Simulation summary

[r²SCAN+D4] AlOBr (space group Pmmn): total moment μ_tot = 0.00 μB per formula unit
[vdW-DF3-opt2] La2PBr2 (space group P-3m1, trigonal): total moment μ_tot = 0.00 μB per formula unit
[DFT (PBEsol)] KNaMnF4 (space group I4mm, tetragonal): total moment μ_tot = 0.00 μB per formula unit
[r²SCAN+rVV10] K2Sb4S7 (space group C2/c, monoclinic): total moment μ_tot = 0.00 μB per formula unit
[r2SCAN meta-GGA] V2Fe3Pt4 (space group C2/m): total moment μ_tot = 6.02 μB per formula unit
[r²SCAN+rVV10] K2Cu2ZrS4 (space group C2/m, monoclinic): total moment μ_tot = 0.00 μB per formula unit
[r2SCAN meta-GGA] ZnBe2S3 (space group Cc, monoclinic): total moment μ_tot = 0.00 μB per formula unit
[DFT-LDA] Fe3Pt2Ni5 (space group C2/m, monoclinic) (remark: another spin order may be lower): total moment μ_tot = 11.91 μB per formula unit
[DFT (PBEsol)] Ta2W3Re2 (space group I4/mmm, tetragonal): total moment μ_tot = 0.00 μB per formula unit
[vdW-DF3-opt2] AgCd2NbF6 (space group R-3): total moment μ_tot = 0.00 μB per formula unit
[r²SCAN+rVV10] SrBiF6 (space group R-3m, rhombohedral): total moment μ_tot = 0.87 μB per formula unit
[DFT (PBEsol)] CoNi3Cu4 (space group R3m, rhombohedral) (remark: another spin order may be lower): total moment μ_tot = 2.48 μB per formula unit
[r²SCAN+rVV10] Ag5Ga5Te6S4 (space group C222, orthorhombic): total moment μ_tot = 0.00 μB per formula unit
[r2SCAN meta-GGA] HgMn3Se3Te (space group P3m1, trigonal) (remark: not the ground state): total moment μ_tot = 15.00 μB per formula unit
[r2SCAN meta-GGA] V2Ni3Ga (space group Cmmm): total moment μ_tot = 4.32 μB per formula unit
[DFT (PBEsol)] Sc5SiTe4 (space group R-3m): total moment μ_tot = 0.00 μB per formula unit
[DFT (PBEsol)] NdCu2In (space group Fm-3m) (remark: other calculations of this phase find no net moment): total moment μ_tot = 3.26 μB per formula unit
[rev-vdW-DF2] orthorhombic ZnCl2: total moment μ_tot = 0.00 μB per formula unit
[TPSS] SrPbZrVO6 (space group F-43m) (remark: another spin order may be lower): total moment μ_tot = 1.0 μB per formula unit
[r²SCAN+U] La2MnFeO6 (space group R-3, rhombohedral): total moment μ_tot = 7.0 μB per formula unit
[rev-vdW-DF2] CaSnF6 (space group R-3, rhombohedral): total moment μ_tot = 0.00 μB per formula unit
[r²SCAN+rVV10] RuSb2Te (space group P-1): total moment μ_tot = 0.00 μB per formula unit
[HISS] GdY3Ga4O12 (space group Pm, monoclinic) (remark: another spin order may be lower): total moment μ_tot = 7.0 μB per formula unit
[r²SCAN+U] BaLaCrO4 (space group I4mm, tetragonal): total moment μ_tot = 0.00 μB per formula unit